Computed values

compound & space group & method & density of states at the Fermi level with spin-orbit coupling [per eV per atom] \\
\hline
Ga16Pt7Ti6 & No. 225 & DFT (r2SCAN) & 0.36 \\